Calculated properties

r2SCAN predicts that Mn3As in I4mm has an atomic volume of 14 Å3/atom.

r²SCAN+rVV10 gives CsAuSeS₂ in C2/c an atomic volume of 29 Å3/atom.